Zn₃NiSr₄ in Pmm2 | r²SCAN | resistivity times mean free path along worst axis: 40.5 ×10⁻¹⁶ Ω m²
La3FeAl3Ge2 in P-62m | r²SCAN | resistivity times mean free path along worst axis: 277 ×10⁻¹⁶ Ω m²